Computed values

When V6BP2 (P-62m) is calculated with r²SCAN, the unit cell volume is 106.6 Å³ and the number of formula units Z is 1.
We ran r²SCAN+SOC on Cu2In (P4/nmm) and found that its unit cell volume (6 atoms) is 92.92 Å³.
When delafossite CuGaO2 is calculated with BLYP, the unit cell volume (hexagonal axes, 12 atoms) is 144.2 Å³ and the volume per atom is 12.01 Å³.
When LaTl2 (P6_3/mmc) is calculated with PBEsol, the unit cell volume is 171.2 Å³ and the number of formula units Z is 2.